Simulation summary

Li<sub>4</sub>IrO<sub>5</sub> (space group P-1) by r2SCAN meta-GGA → VB1–VB2 splitting in the spin channel of the VBM 0.00 eV
lithium bitartrate (space group P2<sub>1</sub>), electron transport by HSE06+SOC → thermoelectric power (TEP) at 600 K with doping of 1e+18 per cubic centimetre -816 uV/K, thermoelectric power (TEP) at 600 K with doping of 1e+19 per cubic centimetre -617 uV/K, thermoelectric power (TEP) at 600 K with doping of 1e+20 per cubic centimetre -419 uV/K, thermoelectric power (TEP) at 600 K with doping of 1e+21 per cubic centimetre -217 uV/K
hcp technetium (space group P6<sub>3</sub>/mmc) by r2SCAN meta-GGA → interband part of Im ε(ω) at a photon energy of 3 eV 28, interband part of Im ε(ω) at a photon energy of 5 eV 12
HfTiMnFe (space group P4mm) by r2SCAN meta-GGA → mean net atomic charge of Hf from Bader analysis 1.04 e, mean net atomic charge of Ti from Bader analysis 1.11 e, mean net atomic charge of Mn from Bader analysis -0.88 e, mean net atomic charge of Fe from Bader analysis -1.27 e
Ba2NdInS5 (space group Cmc21) by r2SCAN+rVV10 (remark: 4f levels left out) → energy above the ground-state hull 11 meV atom⁻¹, crystallographic density D<sub>x</sub> 4.71 g/cm3
Cd5TeSe4 (space group P3m1) by r2SCAN+rVV10 → volume per atom 29.6 Å^3/atom
K(H<sub>3</sub>PO<sub>4</sub>)(H<sub>2</sub>PO<sub>4</sub>) (space group P2<sub>1</sub>/c) by r2SCAN meta-GGA → mean force-constant self-term for K 34 N/m, mean force-constant self-term for H 183 N/m, mean force-constant self-term for P 1066 N/m, mean force-constant self-term for O 421 N/m
CoNi4Al5 (space group P3m1) by MACE-MPA-0 (machine-learned potential) → Hill shear modulus 56.83 GPa, E<sub>VRH</sub> 150.3 GPa, elastic modulus C<sub>11</sub> 194.6 GPa, elastic modulus C<sub>12</sub> 100.3 GPa, elastic modulus C<sub>13</sub> 100.3 GPa, elastic modulus C<sub>33</sub> 297.5 GPa